{"formula": "BaMgPRu", "sg": "P4/nmm, No. 129", "xc": "r2SCAN+rVV10", "colour CIELAB (L*)": 71, "colour CIELAB (a*)": 6, "colour CIELAB (b*)": 7, "colour CIELAB (C*)": 9}
{"formula": "Bi2GePd8", "sg": "Immm, No. 71", "xc": "DFT-r2SCAN", "colour CIELAB (L*)": 79, "colour CIELAB (a*)": -1, "colour CIELAB (b*)": 8, "colour CIELAB (C*)": 8}
{"formula": "Ir2MgSi2Zn3", "sg": "P3m1, No. 156", "xc": "DFT-r2SCAN", "colour CIELAB (L*)": 72, "colour CIELAB (a*)": 0.00, "colour CIELAB (b*)": 2, "colour CIELAB (C*)": 2}
{"formula": "CdNa2Pb", "sg": "F-43m, No. 216", "xc": "DFT-r2SCAN", "colour CIELAB (L*)": 86, "colour CIELAB (a*)": -8, "colour CIELAB (b*)": 2, "colour CIELAB (C*)": 8}
{"formula": "Ba4RhCu2Zn", "sg": "P-6m2", "xc": "r2SCAN+rVV10", "colour CIELAB (L*)": 75, "colour CIELAB (a*)": 6, "colour CIELAB (b*)": 2, "colour CIELAB (C*)": 7}
{"formula": "Ge4Pt4Sc3", "sg": "Immm, No. 71", "xc": "DFT-r2SCAN", "colour CIELAB (L*)": 75, "colour CIELAB (a*)": 1, "colour CIELAB (b*)": 5, "colour CIELAB (C*)": 5}
{"formula": "Ge2MgPdSr", "sg": "I-4m2, No. 119", "xc": "DFT-r2SCAN", "colour CIELAB (L*)": 70, "colour CIELAB (a*)": 0.00, "colour CIELAB (b*)": -4, "colour CIELAB (C*)": 4}
{"formula": "Y6PdCu5", "sg": "Cmmm", "xc": "DFT-r2SCAN", "colour CIELAB (L*)": 70, "colour CIELAB (a*)": 1, "colour CIELAB (b*)": 11, "colour CIELAB (C*)": 11}
{"formula": "BaCaMgIn", "sg": "F-43m", "xc": "DFT-r2SCAN", "colour CIELAB (L*)": 83, "colour CIELAB (a*)": -6, "colour CIELAB (b*)": 1, "colour CIELAB (C*)": 6}
{"formula": "CPdTi2", "sg": "Cmcm, No. 63", "xc": "DFT-r2SCAN", "colour CIELAB (L*)": 76, "colour CIELAB (a*)": 3, "colour CIELAB (b*)": 2, "colour CIELAB (C*)": 3}
{"formula": "La3Cu2Zn3", "sg": "Cmcm", "xc": "DFT-r2SCAN", "colour CIELAB (L*)": 83, "colour CIELAB (a*)": -1, "colour CIELAB (b*)": 3, "colour CIELAB (C*)": 3}
{"formula": "Ag2Al2CaCu", "sg": "Cmmm, No. 65", "xc": "DFT-r2SCAN", "colour CIELAB (L*)": 80, "colour CIELAB (a*)": -2, "colour CIELAB (b*)": 3, "colour CIELAB (C*)": 4}
{"formula": "HoRhZn", "sg": "Pnma, No. 62", "xc": "DFT-r2SCAN", "colour CIELAB (L*)": 80, "colour CIELAB (a*)": 0.00, "colour CIELAB (b*)": 2, "colour CIELAB (C*)": 2}
{"formula": "CrNi9In2", "sg": "P4/mmm", "xc": "DFT-r2SCAN", "colour CIELAB (L*)": 86, "colour CIELAB (a*)": 1, "colour CIELAB (b*)": 6, "colour CIELAB (C*)": 6}
{"formula": "IrNi2Zn3Zr3", "sg": "P-62m, No. 189", "xc": "DFT-r2SCAN", "colour CIELAB (L*)": 78, "colour CIELAB (a*)": -6, "colour CIELAB (b*)": -2, "colour CIELAB (C*)": 6}
{"formula": "Y2Ti2Si2C", "sg": "I4/mmm", "xc": "DFT-r2SCAN", "colour CIELAB (L*)": 76, "colour CIELAB (a*)": 1, "colour CIELAB (b*)": 0.00, "colour CIELAB (C*)": 1}